Simulation summary

r2SCAN+rVV10 run on copper tungsten sulfide (I-42m, #121) finished: layer electron affinity = 4.10 eV, layer thickness between outermost nuclei = 2.58 Å, layer strain when freed = 0.0 %, layer spacing in the crystal = 5.06 Å, shortest contact between layers = 3.67 Å
r2SCAN+U+rVV10 run on MnIBr (P2_1/c, #14) finished: layer electron affinity = 3.30 eV, layer net moment = 5 μB per formula unit, layer thickness between outermost nuclei = 3.50 Å, layer strain when freed = 0.0 %, layer spacing in the crystal = 6.68 Å, shortest contact between layers = 4.01 Å